Computed values

* monoclinic As2CaNi [#11]: r²SCAN average volume per atom 19.4 Å^3/atom
* Cr2Ti7O17 [P-1]: r²SCAN+U average volume per atom 10.4 Å^3/atom
* orthorhombic Cu6SnZn6 [#71]: r²SCAN average volume per atom 13.8 Å^3/atom
* monoclinic Ce2NaSe6Tl3 [#12]: r²SCAN+rVV10 average volume per atom 29.3 Å^3/atom